PBEsol predicts that In2Au3CuIr2Sc8 (Pm, #6) has a unit-cell volume (16 atoms) of 297.8 Å³.